Computed values

- tetragonal Sr2HfSnO6 [P4/mmm, #123]: DFT-PBEsol cell volume V 135.8 Å³, number of atoms in the cell 10
- PtIr2O6 [P2/m]: DFT (r2SCAN) cell volume V 192.1 Å³, number of atoms in the cell 18
- monoclinic NbWMo2 [Pm, #6]: PET-OMAD-S (machine-learned potential) cell volume V 127.2 Å³, number of formula units Z 2
- trigonal InCrTeO6 [P-31c, #163]: r2SCAN+U+rVV10 cell volume V 204.1 Å³, number of formula units Z 2, volume per atom 11.34 Å³